Simulation summary

Calculations on ScHf6N8 (Fm-3m, cubic) with r2SCAN+rVV10 yield a net moment of 0.00 μB/formula unit.